Simulation summary

formula  space group  theory  DOS effective mass m*_DOS (holes) [m_0]  valence-band effective DOS at 300 K [cm⁻³]  E(VB) − E(VB−1) [eV]
BiCdI  P2₁/m  r2SCAN+rVV10  1.2  3.2e+19  0.36
NbAsO4  P-1  r2SCAN+rVV10  4.3  2.2e+20  0.42